Computed values

rhombohedral Sc$_{4}$Pt$_{2}$AuZn (R-3m) by r2SCAN => real part of the dielectric function at 633 nm -4.1, ε$_{2}$ at 633 nm 6.7